DFT results

Calculations on NiLiF4 (space group P2_1/c) with r²SCAN+U yield a Curie temperature TC of 43 K, a TMF of 70 K, a Curie–Weiss θ of 70 K, a magnon energy bandwidth of 60 meV, a spin-wave stiffness constant D of 51 meV Å² and an A_exch of 0.33 pJ/m. With r²SCAN+U, we obtain for CrBe2TlF8 (space group R-3) a Curie temperature TC of 0.75 K, a TMF of 1.6 K, a Curie–Weiss θ of 1.6 K and a magnon energy bandwidth of 0.40 meV. With DFT (r2SCAN), we obtain for CaLaMnCrO6 (space group Pc) a Curie temperature TC of 215 K, a TMF of 305 K, a Curie–Weiss θ of -345 K and a magnon energy bandwidth of 61 meV. Calculations on high-temperature monoclinic CrI3 with r²SCAN+U+rVV10 yield a Curie temperature TC of 71 K, a TMF of 129 K, a Curie–Weiss θ of 129 K, a magnon energy bandwidth of 37 meV, a spin-wave stiffness constant D of 49 meV Å² and an A_exch of 0.43 pJ/m. As measured, CrI3 (P3112) has a Curie-Weiss temperature of 70 K. As measured, CrI3 (phase not stated) has a Curie temperature of 45 K (two-dimensional crystal).